DFT results

Task: estimate the r2SCAN result for tetragonal TaNi6In (No. 123).
Answer: electronic density of states at the Fermi level N(EF) 0.13 per eV per atom

Q: What does r2SCAN give for hexagonal Ti4InGaN2 (No. 187)?
A: The electronic density of states at the Fermi level N(EF) is 0.45 per eV per atom.

Q: What does r2SCAN give for tetragonal Ca2MgAgN (No. 123)?
A: The electronic density of states at the Fermi level N(EF) is 0.44 per eV per atom.

Q: What does r2SCAN give for tetragonal ScAu2Al2 (No. 139)?
A: The electronic density of states at the Fermi level N(EF) is 0.56 per eV per atom.

Q: What does r2SCAN give for monoclinic TaW2 (No. 12)?
A: The electronic density of states at the Fermi level N(EF) is 0.39 per eV per atom.

Q: What does r2SCAN give for IrPtGe2 (P21/m)?
A: The electronic density of states at the Fermi level N(EF) is 0.14 per eV per atom.

Task: estimate the r2SCAN result for tetragonal CaAu4Al4 (No. 137).
Answer: electronic density of states at the Fermi level N(EF) 0.32 per eV per atom

Task: estimate the r2SCAN result for Zr2Rh3Ir3 (Pmmm).
Answer: electronic density of states at the Fermi level N(EF) 0.68 per eV per atom